At the r2SCAN level, RhLaTe (F4̄3m, #216) shows a powder SHG coefficient of 77.3 pm/V, a maximum second-order NLO coefficient d for co-polarized fundamental and SH waves of 106 pm/V, a real part of the refractive index of 3.855 and a Miller coefficient of 0.029 pm/V.
At the r2SCAN level, ZnCN₂ (I4̄2d, #122) shows a powder SHG coefficient of 0.21 pm/V, a maximum second-order NLO coefficient d for co-polarized fundamental and SH waves of 0.29 pm/V and a Miller coefficient of 0.014 pm/V.